## Mg3Y3LuCo2 (space group Pm)
r2SCAN meta-GGA results
average distance between Y and its 2 nearest neighbours: 2.782 angstrom
average distance between Lu and its 2 nearest neighbours: 2.627 angstrom